[r²SCAN+rVV10] tetragonal BiMnO2Br (#99): total magnetic moment per formula unit = 0.00 Bohr magnetons
[vdW-DF-cx] trigonal GeSiBr (#164): total magnetic moment per formula unit = 0.00 Bohr magnetons
[r²SCAN] monoclinic Nb4Cr2Ge3C3 (#15): total magnetic moment per formula unit = 0.00 Bohr magnetons
[r²SCAN] monoclinic Nb3Co2Au3 (#10): total magnetic moment per formula unit = 0.00 Bohr magnetons
[r²SCAN] orthorhombic ScNb2O2N3 (#63): total magnetic moment per formula unit = 0.00 Bohr magnetons
[r²SCAN] hexagonal LuTa7O19 (#188): total magnetic moment per formula unit = 0.00 Bohr magnetons
[r²SCAN] hexagonal W7OsC8 (#187): total magnetic moment per formula unit = 0.00 Bohr magnetons
[r²SCAN+rVV10] NdVO4 (I41/amd) (remark: 4f moments left out): total magnetic moment per formula unit = 0.00 Bohr magnetons
[r²SCAN+rVV10] Ca2CdAs2 (Cm): total magnetic moment per formula unit = 0.00 Bohr magnetons
[r²SCAN] tetragonal V5Mo4Pd (#123): total magnetic moment per formula unit = 1.55 Bohr magnetons
[r²SCAN] tetragonal Cu2MnAlSe4 (#82): total magnetic moment per formula unit = 4.0 Bohr magnetons
[r²SCAN] orthorhombic YMn3O6 (#26): total magnetic moment per formula unit = 2.0 Bohr magnetons
[r²SCAN] tetragonal Mn2PtAg (#123): total magnetic moment per formula unit = 0.00 Bohr magnetons
[r²SCAN] hexagonal TaNbC2 (#194): total magnetic moment per formula unit = 0.00 Bohr magnetons
[rev-vdW-DF2] monoclinic tetraphosphorus octoxide (P4O8) (#15): total magnetic moment per formula unit = 0.00 Bohr magnetons
[HISS] L10 NiFe: total magnetic moment per formula unit = 3.70 Bohr magnetons